{"formula": "Ag3NbS4 (silver niobium sulfide)", "sg": "P-43m, cubic", "case": "substitutional W on the Nb site, optimal growth conditions for forming the defect", "xc": "r²SCAN+rVV10 with HSE06 band edges", "formation energy with Fermi level at valence band top (charge +1) [eV]": 0.38, "formation energy with Fermi level at valence band top (charge 0) [eV]": 1.66, "formation energy with Fermi level at valence band top (charge -1) [eV]": 3.95}
{"formula": "stibnite Sb2S3", "sg": "Pnma", "case": "Sn on Sb's site, site 4c at 0.35 0.25 0.96, in the growth that favours it most", "xc": "r²SCAN+rVV10 with HSE06 band edges", "remark": "further charges may be stable", "formation energy with Fermi level at valence band top (charge +1) [eV]": -0.06, "formation energy with Fermi level at valence band top (charge 0) [eV]": 0.69, "formation energy with Fermi level at valence band top (charge -1) [eV]": 1.25}
{"formula": "4H-carborundum", "case": "H interstitial, optimal growth conditions for forming the defect", "xc": "r²SCAN with HSE06 band edges", "formation energy with Fermi level at valence band top (charge +1) [eV]": 1.35, "formation energy with Fermi level at valence band top (charge 0) [eV]": 3.75, "formation energy with Fermi level at valence band top (charge -1) [eV]": 5.00}
{"formula": "Ba(NO3)Cl", "sg": "Pnma", "case": "interstitial O, in equilibrium with the phases into which the crystal would decompose", "xc": "r²SCAN with HSE06 band edges", "remark": "further charges may be stable", "formation energy with Fermi level at valence band top (charge +2) [eV]": 0.25, "formation energy with Fermi level at valence band top (charge +1) [eV]": 0.57, "formation energy with Fermi level at valence band top (charge 0) [eV]": 1.76, "formation energy with Fermi level at valence band top (charge -1) [eV]": 5.69, "formation energy with Fermi level at valence band top (charge -2) [eV]": 9.54}
{"formula": "Cd4TeSe3", "sg": "P-43m", "case": "Se vacancy, in the growth that favours it most", "xc": "r²SCAN+rVV10 with HSE06 band edges", "remark": "further charges may be stable", "formation energy with Fermi level at valence band top (charge +2) [eV]": -0.31, "formation energy with Fermi level at valence band top (charge +1) [eV]": 0.97, "formation energy with Fermi level at valence band top (charge 0) [eV]": 1.49}
{"formula": "Ba2TiS4 (barium titanium sulfide)", "sg": "P2_1/m, monoclinic", "case": "Ba self-interstitial, optimal growth conditions for forming the defect", "xc": "r²SCAN+rVV10 with HSE06 band edges", "remark": "further charges may be stable", "formation energy with Fermi level at valence band top (charge +2) [eV]": -0.69, "formation energy with Fermi level at valence band top (charge +1) [eV]": 1.76}
{"formula": "MgBeSi2P4", "sg": "I-4, tetragonal", "case": "H interstitial, optimal growth conditions for forming the defect", "xc": "r²SCAN with HSE06 band edges", "formation energy with Fermi level at valence band top (charge +1) [eV]": 0.40, "formation energy with Fermi level at valence band top (charge -1) [eV]": 3.43}
{"formula": "Zn3InGaO6 (zinc indium gallium oxide)", "sg": "R3m, rhombohedral", "case": "Zn-site vacancy, 3a site at x = 0, y = 0, z = 0.12, growth conditions giving the lowest defect formation energy", "xc": "r²SCAN with HSE06 band edges", "formation energy with Fermi level at valence band top (charge -2) [eV]": 6.86}
{"formula": "LiHo3Ge2O8F2", "sg": "C2/c, monoclinic", "case": "substitutional Cl on the O site, 8f position, fractional coordinates 0.16, 0.43, 0.37, synthesis conditions most favouring the defect", "xc": "r²SCAN with HSE06 band edges", "formation energy with Fermi level at valence band top (charge +1) [eV]": -1.39, "formation energy with Fermi level at valence band top (charge 0) [eV]": 2.93, "formation energy with Fermi level at valence band top (charge -1) [eV]": 6.80}
{"formula": "Sr3P14 (strontium phosphide)", "sg": "P2_1/c, monoclinic", "case": "substitutional S on the P site, at (0.43, 0.55, 0.82), Wyckoff 4e, for the growth condition that minimizes the defect's E_f", "xc": "r²SCAN with HSE06 band edges", "remark": "further charges may be stable", "formation energy with Fermi level at valence band top (charge +1) [eV]": 0.61, "formation energy with Fermi level at valence band top (charge 0) [eV]": 2.12, "formation energy with Fermi level at valence band top (charge -1) [eV]": 3.85}
{"formula": "LaHPo", "sg": "P-6m2", "case": "Ca on La's site, in the growth that favours it most", "xc": "r²SCAN with HSE06 band edges", "remark": "further charges may be stable", "formation energy with Fermi level at valence band top (charge +1) [eV]": 0.87, "formation energy with Fermi level at valence band top (charge -1) [eV]": 2.75}
{"formula": "lithium orthoantimonate", "sg": "P2/c, monoclinic", "case": "substitutional N on the O site, at (0.28, 0.4, 0.51), Wyckoff 4g, synthesis conditions most conducive to this defect", "xc": "r²SCAN with HSE06 band edges", "formation energy with Fermi level at valence band top (charge +1) [eV]": 2.08, "formation energy with Fermi level at valence band top (charge 0) [eV]": 3.19, "formation energy with Fermi level at valence band top (charge -1) [eV]": 5.49}